Q: What does r2SCAN meta-GGA give for SnSrBa [Pnma] (at 600 K)?
A: The 100 × F_cubic/F_harmonic at classical thermal displacements is 28, the four-phonon percentage of the total scattering rate of heat-carrying phonons is 17 and the wave-like tunneling share of κL in percent is 23.

Task: estimate the r2SCAN meta-GGA result for NiAs-type SnIr (at 300 K).
Answer: 100 × F_cubic/F_harmonic at classical thermal displacements 21, four-phonon percentage of the total scattering rate of heat-carrying phonons 6 and wave-like tunneling share of κL in percent 1

Task: estimate the r2SCAN+rVV10 result for In5AgSe4S4 [P-42m] (at 600 K).
Answer: 100 × F_cubic/F_harmonic at classical thermal displacements 28, four-phonon percentage of the total scattering rate of heat-carrying phonons 38 and wave-like tunneling share of κL in percent 20

Task: estimate the r2SCAN meta-GGA result for SnPtS [Pca2_1] (at 600 K).
Answer: 100 × F_cubic/F_harmonic at classical thermal displacements 20, four-phonon percentage of the total scattering rate of heat-carrying phonons 10 and wave-like tunneling share of κL in percent 1